{"formula": "rock-salt lanthanum monosulphide", "sg": "Fm3̄m", "xc": "MS2", "unit cell volume [Å³]": 200.5, "number of formula units Z": 4}
{"formula": "CdSnPAs", "sg": "I2₁2₁2₁", "xc": "HISS", "unit cell volume (16 atoms) [Å³]": 422.1}
{"formula": "Th₂N₂Se", "sg": "P3̄m1", "xc": "DFT (r2SCAN)", "cell volume [Å³]": 101.7, "number of atoms in the cell": 5}
{"formula": "ThCr2Si2-type SrCo₂Si₂", "xc": "hybrid DFT (HSE06)", "volume of the conventional unit cell (Z = 2) [Å³]": 162.8}
{"formula": "InAl₅As₃P₃", "sg": "P3m1", "xc": "r2SCAN50", "conventional cell volume [Å³]": 262.2, "number of atoms in the cell": 12}
{"formula": "La₂Ir₃CuAl₄", "sg": "P4̄m2", "xc": "PET-OMat-S (machine-learned potential)", "cell volume (Z = 1) [Å³]": 190.9}
{"formula": "Ag₂ZnGeTe₄", "sg": "I4̄2m", "xc": "DFT (PBEsol)", "unit cell volume (16 atoms) [Å³]": 478.1, "volume per atom [Å³]": 29.88}
{"formula": "SrCaGe", "sg": "Pnma", "xc": "DFT (r2SCAN)", "unit-cell volume [Å³]": 365.6, "number of atoms in the cell": 12}
{"formula": "CdSnS₂", "sg": "C2/m", "xc": "DFT (PBEsol)", "volume of the unit cell [Å³]": 347.1, "number of atoms in the cell": 16}
{"formula": "La₂Ni₃Si₅", "sg": "Ibam", "xc": "DFT (r2SCAN)", "conventional cell volume [Å³]": 650.8, "number of formula units Z": 4, "volume per atom [Å³]": 16.27}
{"formula": "ZrGeSi2O8", "sg": "Pm", "xc": "rigid-ion Morse (force field)", "unit cell volume [Å³]": 116.3, "number of atoms in the cell": 12}
{"formula": "Ti₅Mo", "sg": "P6/mmm", "xc": "MS0", "cell volume [Å³]": 99.44, "number of formula units Z": 1}
{"formula": "Pb₂GeSe₄", "sg": "P2₁/m", "xc": "PET-OMAD-S (machine-learned potential)", "unit-cell volume (14 atoms) [Å³]": 374.8}
{"formula": "Cd₂Hg₂SeSTe₂", "sg": "Pmm2", "xc": "Stillinger-Weber (force field)", "unit cell volume [Å³]": 239.4, "number of formula units Z": 1}
{"formula": "Gd6Pt13Ge4", "sg": "Im-3m", "xc": "PBE+U", "cell volume V [Å³]": 887.3, "number of formula units Z": 2}
{"formula": "TaNiAs", "sg": "P-62m", "xc": "DFT (PBEsol)", "unit cell volume [Å³]": 125.0, "number of formula units Z": 3}